Simulation summary

[DFT-r2SCAN] Pd2HfO6 in #162: calculated density = 8.05 g cm⁻³, formation energy with respect to competing phases = 52 meV/atom, cohesive energy of the solid = 5.03 eV atom⁻¹
[r2SCAN+rVV10] Fr2CdTe2 in #72: minimum Cd–Te interatomic distance = 2.87 Å, minimum Fr–Cd interatomic distance = 3.92 Å
[r2SCAN with HSE06 band edges] pyrite-type ZnO2, Cl incorporated on the O sublattice (Cl_O): unpaired electron count at charge +1 = 0.00, unpaired electron count at charge 0 = 1, unpaired electron count at charge -1 = 0.00
[DFT-PBEsol] CoNiAl3 in #44: V/N = 13 Å³ per atom
[BEEF-vdW] In4BiS3 in #139, at 3 GPa: electronic density of states near the Fermi level (within about 0.2 eV) = 0.359 states/eV per atom
[r2SCAN+rVV10 shifted to the HSE06 gap] C8H23AgN2O5 in #2: direct optical absorption onset E_onset at 1 μm⁻¹ = 5.67 eV, calculated absorption edge offset above E_g = 0.55 eV, direct optical absorption onset E_onset at 10 μm⁻¹ = 6.90 eV, optical absorption coefficient for vertical transitions at a wavelength of 589 nm = 0.00 per μm, ideal solar cell efficiency for a 0.5 μm thick absorber with direct absorption only = 0.0 %
[r2SCAN+rVV10] BaSe3 in #18: E_hull = 53 meV/atom, cohesive energy of the solid = 3.80 eV atom⁻¹, calculated density = 5.16 g cm⁻³; vs observed: BaSe3 (BaS3 type, P-421m): density 5.52 g/cm³ (X-ray powder diffraction)
[DFT-r2SCAN] RhPd5Pt6 in #71: Rh-site μ_spin magnitude (incl. SOC) = 0.84 μB, Pt-site μ_spin magnitude (incl. SOC) = 0.20 μB, net spin magnetic moment including spin–orbit interaction = 2.87 μB per formula unit
[r2SCAN+rVV10 with HSE06 band edges] P2S7 in #14, Cl incorporated on the S sublattice (Cl_S), site 4e at 0.45 0.1 0.62: trap level E_t − E_v (+1/0) = 1.64 eV, trap depth E_c − E_t (+1/0) = 1.32 eV, trap level E_t − E_v (0/-1) = 1.74 eV, trap depth E_c − E_t (0/-1) = 1.23 eV
[DD-r2SCANH] Ge4RuP4 in #1, +3% biaxial strain in the (001) plane: calculated E_gap = 1.5 eV
[DFT-PBEsol] MgYPdAu in #216: V/N = 19 Å³ per atom
[DFT-HSE06] brannerite-type CuV2O6(010) slab in #12, top layer a half layer of CuV2O6, then CuV2O6, from the bulk band edges: surface electron affinity (EA) = 5.2 eV
[r2SCAN+U] Ni5O8 in #12, at 300 K: lattice thermal conductivity along the a axis = 21 W/(m·K), lattice thermal conductivity κ_l in the b direction = 46 W/(m·K), lattice thermal conductivity along the c axis = 45 W/(m·K)
[DFT-r2SCAN] Hf2Ge in I4/mcm: per-axis rms displacement of Hf atoms from equilibrium at 298 K = 0.060 Å, per-axis rms displacement of Ge atoms from equilibrium at 298 K = 0.062 Å
[DFT-HSE06] lithium niobite (LiNbO2), -3.6% uniaxial strain along [11-20]: m_e* = 1.26 m₀
[r2SCAN+rVV10] film of Fm-3m Pd (111) on R-3m NiCl2 (0001) (remark: this method failed a lab check: work of separation): work of separation = 0.57 J m-2